Computed values

[r2SCAN] BaMnGe (P4/nmm), (001) surface, ending in Ba over Ge: μ_loc (topmost Mn atoms) = 4.06 μ_B